r2SCAN, for the best-conducting or the mean polarisation gives PdHgPb (space group F-43m) a lowest plasmon energy (best-conducting or mean polarization) of 9.16 eV.